Simulation summary

cubic GaNiScLi (F-43m) by r²SCAN => unit cell volume (16 atoms) 226.4 Å³
cubic TaAlCaSrO6 (F-43m) by MACE-MPA-0 (machine-learned potential) => unit cell volume (40 atoms) 475.6 Å³
rhombohedral Zr2HfS6 (R-3) by optB88-vdW => unit cell volume (hexagonal axes, 27 atoms) 611.9 Å³, volume per atom 22.66 Å³
LaBiTe3 (C2/m) by r²SCAN+rVV10 => unit cell volume (Z = 4) 753.2 Å³, volume per atom 37.66 Å³
triclinic Cr2Fe4Sr2O11 (P1) by r²SCAN+U => unit cell volume 253.3 Å³, number of atoms in the cell 19
orthorhombic SnZn2K2Rb2Si (Amm2) by MACE-MPA-0 (machine-learned potential) => unit cell volume (16 atoms) 560.7 Å³
SrPo (Fm-3m) by rSCAN => unit cell volume 323.2 Å³, number of atoms in the cell 8, volume per atom 40.40 Å³
trigonal Pb3Zn3Sb2WO14 (P321) by CHGNet 0.3.0 (machine-learned potential) => unit cell volume 360.5 Å³, number of atoms in the cell 23
triclinic MnAgF6 (P-1) by r²SCAN+U => unit cell volume (Z = 1) 101.5 Å³
monoclinic ZnCdMgSeS2 (C2) by GGA-PBEsol => unit cell volume (24 atoms) 555.8 Å³, volume per atom 23.16 Å³
cubic PbNiRhCd (F-43m) by rMS-RPBEl => unit cell volume (16 atoms) 267.4 Å³, volume per atom 16.71 Å³
monoclinic SnCdMgSe3 (Cm) by r²SCAN+D3(BJ)-ATM => unit cell volume 280.6 Å³, number of formula units Z 2, volume per atom 23.38 Å³